| crystal | space group | system | functional | remark | ΔHf [eV per atom] |
|---|---|---|---|---|---|
| Nb2CS2 | #194 | - | DFT (PBE) | - | -0.89 |
| ScLiGe | P63mc | - | optB86b-vdW | doubtful: it includes the strain energy of another functional's geometry | -0.68 |
| diyttrium tritelluride | #166 | NSP calculation | r2SCAN+rVV10 | - | -1.61 |
| Na2MgGeO4 | I-4 | - | DFT (r2SCAN) | - | -2.20 |